First-principles data

When Ir₃Zn intermetallic in Imm2 is calculated with DFT (r2SCAN), the field gradient Vzz (Zn) is 4.73 ×10²¹ V/m², the field gradient's asymmetry (Zn) is 0.11, the quadrupole coupling size (Zn) is 14.0 MHz and the highest NQR line (Zn) is 4.18 MHz.